At the DFT-HSE06 level, Al1 Ga1 Sb2 (space group Pmn21, #31) shows a unit cell volume of 233.1 Å³ and a number of formula units Z of 2.

At the r²SCAN+D3(BJ) level, Be4 Cd2 S5 Se1 (space group R3m, #160) shows a unit cell volume (hexagonal axes) of 644.6 Å³ and a number of atoms in the cell of 36.

According to r²SCAN+rVV10, As1 Si1 Te2 Y4 (space group P2/m, #10) has a unit cell volume of 215.4 Å³, a number of formula units Z of 1 and a volume per atom of 26.92 Å³.

At the HSEsol level, Cd1 In2 Se4 (space group I-42m, #121) shows a unit cell volume of 392.1 Å³ and a number of formula units Z of 2.

At the r²SCAN+rVV10 level, Bi3SiS6 (space group Cmc21) shows a unit cell volume of 988.4 Å³ and a number of atoms in the cell of 40.

According to DFT-r2SCAN, C1 Ga1 Ta2 (space group R-3m, #166) has a unit cell volume (hexagonal axes, 12 atoms) of 172.4 Å³.

According to PBE+D3(BJ), α-SnO (space group P4/nmm, #129) has a unit cell volume (4 atoms) of 69.90 Å³.

At the DFT-r2SCAN level, Mn1 Ta1 Ti2 V1 (space group Fmm2, #42) (remark: doubtful) shows a unit cell volume (Z = 4) of 304.5 Å³.

According to PET-OMat-S (machine-learned potential), TiFeNi2 (space group I4/mmm) has a unit cell volume of 96.42 Å³ and a number of formula units Z of 2.

According to MACE-MPA-0 (machine-learned potential), full-Heusler ZrCo2Sn has a unit cell volume of 245.7 Å³ and a number of atoms in the cell of 16.

According to DFT-r2SCAN, Ag1 Al1 O8 S2 (space group C2/m, #12) has a unit cell volume (24 atoms) of 287.7 Å³.

At the DFT-PBEsol level, In3 Rh4 Sc1 (space group C2/m, #12) shows a unit cell volume (Z = 2) of 258.1 Å³.

At the DFT-PBE level, Ag1 Cs2 Nb1 Se4 (space group Fddd, #70) shows a unit cell volume of 2375 Å³ and a number of formula units Z of 8.

According to DFT-PBE, Co1 Fe1 (space group Cmmm, #65) has a unit cell volume (4 atoms) of 45.56 Å³.

According to DFT (LDA), C1 N1 Si2 V4 (space group P-3m1, #164) has a unit cell volume of 86.41 Å³, a number of atoms in the cell of 8 and a volume per atom of 10.80 Å³.

At the r²SCAN+rVV10 level, H2 O3 Se1 (space group P212121, #19) shows a unit cell volume (24 atoms) of 262.3 Å³.